First-principles data

Mg2NF in I41/amd, Mg vacancy, in the growth that favours it most by r2SCAN with HSE06 band edges => ΔEf(q = +4) with the Fermi energy at the VBM 3.81 eV, ΔEf(q = +1) with the Fermi energy at the VBM 4.63 eV, ΔEf(q = -1) with the Fermi energy at the VBM 5.42 eV, ΔEf(q = -2) with the Fermi energy at the VBM 7.32 eV